First-principles data

According to LDA (VWN), LaFePdSb2 (P4/nmm) has an average DOS within approximately ±0.4 eV of the Fermi level of 0.899 states/eV per atom.
According to the study of adsorption in HSE06 (starting from r2SCAN's structures), a (100)-oriented surface of BaLaInO4 (barium lanthanum indate) (Pca21) has a HSE06-calculated fluorine adsorption energy ΔE_F of 0.43 eV.
At the r2SCAN+U level, Mg3V2O5 (C2/m) shows a bulk modulus K of 174 GPa.
According to r2SCAN+U, K2CuCoF6 (P4/mmm) has a number of 3p electrons per potassium atom in filled states of 6.0, a K 3p-band center vs. EF (occupied states) of -12.83 eV, a number of 3d electrons per copper atom in filled states of 9.2, a Cu 3d-band center vs. EF (occupied states) of -2.67 eV, a number of 3d electrons per cobalt atom in filled states of 7.1 and a Co 3d-band center vs. EF (occupied states) of -3.52 eV.